## alpha-vanadium pentoxide [Pmmn, no. 59]
r2SCAN results
r2SCAN band gap without spin-orbit coupling: 2.05 eV
expt.: band gap 2.17 eV

## Ruddlesden–Popper Li$_{2}$Nb$_{2}$O$_{7}$Sr [Cmcm, no. 63]
r2SCAN results
r2SCAN band gap without spin-orbit coupling: 2.24 eV

## AsCl$_{4}$P$_{3}$Sr$_{8}$ [R$\bar{3}$m, no. 166]
r2SCAN results
r2SCAN band gap without spin-orbit coupling: 1.67 eV

## Na2SnTeO6 [P-31c]
r2SCAN results
r2SCAN band gap without spin-orbit coupling: 3.21 eV

## BrO$_{4}$WY [P$\bar{1}$, no. 2]
r2SCAN results
r2SCAN band gap without spin-orbit coupling: 2.99 eV

## C10H10O3 [P-1]
r2SCAN results
r2SCAN band gap without spin-orbit coupling: 2.40 eV

## barium lanthanum gold oxide (BaLaAuO$_{3}$) [Cmcm, no. 63]
r2SCAN results
r2SCAN band gap without spin-orbit coupling: 2.69 eV

## sodium lithium yttrium arsenide (NaLi$_{2}$YAs$_{2}$) [P$\bar{3}$m1, no. 164]
r2SCAN results
r2SCAN band gap without spin-orbit coupling: 0.68 eV